Calculated properties

crystal & symmetry & method & result \\
\hline
C10H18Cu2N4O10 & P-1 & r2SCAN+rVV10 & in-plane effective electron mass m*$_e$,∥ 16 m0; electron effective mass for density of states calculations 10 m0; effective density of states at the conduction band edge at room temperature 8.4e+20 cm^-3; ΔE to next CB (same spin) 0.00 eV; energy of the opposite-spin conduction band minimum above the CBM 0.80 eV; m$_h$* 9.4 m0 \\
FGeO$_3$P & P2$_1$/c & r2SCAN+rVV10 & in-plane effective electron mass m*$_e$,∥ 0.82 m0; electron effective mass for density of states calculations 0.82 m0; effective density of states at the conduction band edge at room temperature 1.9e+19 cm^-3; energy of the next conduction band above the lowest one 0.40 eV; m$_h$* 2.5 m0; hole mass m$_h$ along the layers 2.9 m0 \\
InScSe$_3$ & Cmc2$_1$ & r2SCAN+rVV10 & in-plane effective electron mass m*$_e$,∥ 0.33 m0; electron effective mass for density of states calculations 2.2 m0; effective density of states at the conduction band edge at room temperature 8.3e+19 cm^-3; energy of the next conduction band above the lowest one 0.00 eV; m$_h$* 0.63 m0; hole mass m$_h$ along the layers 1.9 m0 \\
ClI$_2$La & Cmcm & r2SCAN+rVV10 & in-plane effective electron mass m*$_e$,∥ 2.9 m0; electron effective mass for density of states calculations 2.5 m0; effective density of states at the conduction band edge at room temperature 1e+20 cm^-3; energy of the next conduction band above the lowest one 0.00 eV; m$_h$* 1.8 m0; hole mass m$_h$ along the layers 1.4 m0 \\
Br$_2$Cl$_2$In$_2$Pb & C2/m & r2SCAN+rVV10 & in-plane effective electron mass m*$_e$,∥ 0.54 m0; electron effective mass for density of states calculations 0.98 m0; effective density of states at the conduction band edge at room temperature 2.4e+19 cm^-3; energy of the next conduction band above the lowest one 1.09 eV; m$_h$* 0.72 m0; hole mass m$_h$ along the layers 0.65 m0 \\